{"formula": "sillenite-type Bi₁₂TiO₂₀", "xc": "r²SCAN+rVV10", "unit cell volume [Å³]": 1042, "number of atoms in the cell": 66}
{"formula": "ScGaN2", "sg": "Cmmm", "xc": "r²SCAN", "unit cell volume [Å³]": 253.7, "number of formula units Z": 6}
{"formula": "Cu₃O₄", "sg": "Pm3̄n, cubic", "xc": "r²SCAN+U", "unit cell volume (14 atoms) [Å³]": 145.7}
{"formula": "Ir₅Al₆", "sg": "Immm, orthorhombic", "xc": "PBEsol", "unit cell volume (22 atoms) [Å³]": 312.4}
{"formula": "LaRhAsO", "sg": "P4/nmm, tetragonal", "xc": "LDA", "unit cell volume (8 atoms) [Å³]": 137.7, "volume per atom [Å³]": 17.22}
{"formula": "InGa3N3As", "sg": "P3m1", "xc": "r²SCAN", "unit cell volume [Å³]": 119.5, "number of formula units Z": 1}
{"formula": "ThOs₂P₂", "sg": "P3₂21, trigonal", "xc": "r²SCAN+rVV10", "unit cell volume [Å³]": 268.4, "number of atoms in the cell": 15}
{"formula": "AsSbSTe2", "sg": "R3m", "xc": "LDA", "unit cell volume (hexagonal axes) [Å³]": 385.4, "number of formula units Z": 3}
{"formula": "Ba₃ScSb₃", "sg": "Cmce, orthorhombic", "xc": "r²SCAN+rVV10", "unit cell volume [Å³]": 2268, "number of atoms in the cell": 56}
{"formula": "Ra2PO2N2H", "sg": "P212121", "xc": "r²SCAN+D4", "unit cell volume (Z = 4) [Å³]": 492.8}
{"formula": "Ru₇IrO₁₆", "sg": "Immm, orthorhombic", "xc": "r²SCAN", "unit cell volume [Å³]": 503.5, "number of atoms in the cell": 48}
{"formula": "FePtPdNi", "sg": "I-4m2", "xc": "SOGGA", "unit cell volume (Z = 2) [Å³]": 102.9}